Computed values

Q: What does r²SCAN+DMFT at 600 K, paramagnetic give for monoclinic Ti₆CN₃ (space group P2₁/m)?
A: The DMFT quasiparticle mass enhancement m*/mb is 1.15, the instantaneous local moment (DFT+DMFT) is 1.535 μB, the DMFT persistent local moment is 0.08 μB and the DMFT bandgap Eg in the PM phase is 0.0 eV.